Rb2ZnBr4 in P21/c by r²SCAN and r²SCAN+rVV10 => highest polar longitudinal frequency 243 cm-1